DFT results

crystal	symmetry	method	remark	result
MoInO	P-3	r2SCAN meta-GGA	-	D_calc 7.53 g/cm³; decomposition energy (negative if stable) 70 meV/atom; cohesive energy per atom 4.63 eV atom⁻¹; DOS at EF 0.29 per eV per atom
In7P5As2	R3m	r2SCAN meta-GGA	-	D_calc 4.958 g/cm³; mean distance to the closest neighbouring atom 2.572 angstrom; cell parameter a 4.217 angstrom; unit-cell parameter c 72.33 angstrom; ⟨d⟩ from the In site to its 4 NNs 2.583 angstrom
amorphous Hf76Ti24 oxide	-	r2SCAN+rVV10	a learned potential made the glass	material density 8.23 g/cm³
Zn4SSe2Te	P3m1	r2SCAN meta-GGA	-	D_calc 5.150 g/cm³; mean distance to the closest neighbouring atom 2.436 angstrom; cell parameter a 4.034 angstrom; unit-cell parameter c 13.25 angstrom; ⟨d⟩ from the Zn site to its 4 NNs 2.478 angstrom
amorphous Si60B30Al10 oxynitride with 17% N	-	r2SCAN+rVV10	a learned potential made the glass	material density 2.322 g/cm³; E 78.452 GPa; mean coordination of the cations 3.677; average distance between bonded atoms 1.595 angstrom; energy of formation ΔEf -2.479 eV atom⁻¹
amorphous Hf71Ti29 oxide	-	r2SCAN+rVV10	a learned potential made the glass	material density 7.99 g/cm³
glassy (HfO2)0.487(Al2O3)0.163(BaO)0.262(Y2O3)0.088	-	r2SCAN+rVV10	a learned potential made the glass	material density 6.401 g/cm³; E 93.326 GPa; mean coordination of the cations 5.900; average distance between bonded atoms 2.252 angstrom; energy of formation ΔEf -3.539 eV atom⁻¹
NdLaLiSbO6	P-1	r2SCAN meta-GGA	-	D_calc 6.63 g/cm³; decomposition energy (negative if stable) -2 meV/atom
WNb12Bi3O36	P1	r2SCAN meta-GGA	-	D_calc 6.20 g/cm³; cohesive energy per atom 6.31 eV atom⁻¹
Co5Pt	P-62m	DFT (PBEsol)	-	D_calc 12.07 g/cm³; mean distance to the closest neighbouring atom 2.488 angstrom; cell parameter a 4.385 angstrom; unit-cell parameter c 4.046 angstrom; ⟨d⟩ from the Pt site to its 12 NNs 2.531 angstrom
melt-quenched amorphous Co50Fe32B18 (at.%)	-	r2SCAN meta-GGA	a learned potential made the glass	material density 7.985 g/cm³; average coordination number Z 12.3; average distance between bonded atoms 2.444 angstrom; energy of formation ΔEf 0.0213 eV atom⁻¹
thorium ditelluride	P-3m1	r2SCAN+rVV10	-	D_calc 6.74 g/cm³; decomposition energy (negative if stable) 79 meV/atom; cohesive energy per atom 5.13 eV atom⁻¹
TiVGeC	P-3m1	r2SCAN meta-GGA	-	D_calc 6.10 g/cm³; decomposition energy (negative if stable) 3 meV/atom; cohesive energy per atom 5.93 eV atom⁻¹; DOS at EF 0.36 per eV per atom
Ga3IO8	Cmmm	optB86b-vdW	-	D_calc 6.04 g/cm³; decomposition energy (negative if stable) 32 meV/atom
glassy (SiO2)0.519(SrO)0.317(La2O3)0.058(MgO)0.106	-	a learned potential	-	mass density ρm 3.657 g/cm³; number density 67.975 atoms/nm³; average cation CN 5.327
glassy Si0.57La0.43O1.482N0.202	-	a learned potential	-	mass density ρm 4.376 g/cm³; number density 69.159 atoms/nm³; average cation CN 5.412
Cd6SbO8	Fm-3m	r2SCAN meta-GGA	-	D_calc 7.24 g/cm³; decomposition energy (negative if stable) 15 meV/atom; cohesive energy per atom 3.40 eV atom⁻¹; DOS at EF 0.07 per eV per atom
Cd2Ba3P4	C2/m	DFT (PBEsol)	-	D_calc 5.593 g/cm³; mean distance to the closest neighbouring atom 2.731 angstrom; cell parameter a 12.31 angstrom; lattice constant b 4.395 angstrom; unit-cell parameter c 8.951 angstrom; conventional unit cell angle β 111.1 deg
In5TlS7	P21/m	r2SCAN+rVV10	-	D_calc 5.54 g/cm³; decomposition energy (negative if stable) -12 meV/atom; cohesive energy per atom 3.61 eV atom⁻¹
ordered MgSiAs1.5P0.5	C2	r2SCAN meta-GGA	-	D_calc 3.29 g/cm³; decomposition energy (negative if stable) 2 meV/atom; cohesive energy per atom 3.54 eV atom⁻¹
Au2PbO5	Cmcm	r2SCAN+rVV10	-	D_calc 10.29 g/cm³; decomposition energy (negative if stable) 168 meV/atom; cohesive energy per atom 3.51 eV atom⁻¹; DOS at EF 0.20 per eV per atom
Ca11BaC24	Pm	r2SCANh	-	D_calc 2.39 g/cm³
melt-quenched amorphous Co69Fe17Ta14 (at.%)	-	r2SCAN meta-GGA	a learned potential made the glass; some cells are partly ordered	material density 10.4 g/cm³
CsOsO4	Pbcn	r2SCAN+rVV10	-	D_calc 5.15 g/cm³; cohesive energy per atom 4.85 eV atom⁻¹
amorphous Ge49Sb21Te30	-	r2SCAN+rVV10	a learned potential made the glass	material density 5.639 g/cm³; E 41.275 GPa; average coordination number Z 3.210; average distance between bonded atoms 2.650 angstrom; energy of formation ΔEf 0.101 eV atom⁻¹
glassy Ge50S50	-	r2SCAN+rVV10	a learned potential made the glass	material density 3.679 g/cm³; E 35.217 GPa; average coordination number Z 2.960; average distance between bonded atoms 2.372 angstrom; energy of formation ΔEf -0.165 eV atom⁻¹
amorphous Sn66Zn34 oxide	-	r2SCAN+rVV10	a learned potential made the glass	material density 6.337 g/cm³; E 127.621 GPa; mean coordination of the cations 5.405; average distance between bonded atoms 2.050 angstrom; energy of formation ΔEf -1.712 eV atom⁻¹
Cu3LaO6	C2/m	r2SCAN meta-GGA	-	D_calc 5.60 g/cm³; cohesive energy per atom 4.61 eV atom⁻¹
Ba2NaO	Cmme	r2SCAN+rVV10	-	D_calc 2.93 g/cm³; decomposition energy (negative if stable) -7 meV/atom; cohesive energy per atom 3.54 eV atom⁻¹; DOS at EF 0.49 per eV per atom
glassy (Al2O3)0.445(SiO2)0.297(Lu2O3)0.117(BaO)0.141	-	r2SCAN+rVV10	a learned potential made the glass	material density 4.200 g/cm³; E 102.754 GPa; mean coordination of the cations 4.897; average distance between bonded atoms 2.018 angstrom; energy of formation ΔEf -3.271 eV atom⁻¹
CoGeTeO6	P-421m	r2SCAN+U	-	D_calc 6.24 g/cm³
Mn11V3Nb4	P-3m1	r2SCAN meta-GGA	-	D_calc 7.47 g/cm³; cohesive energy per atom 4.17 eV atom⁻¹; DOS at EF 0.863 per eV per atom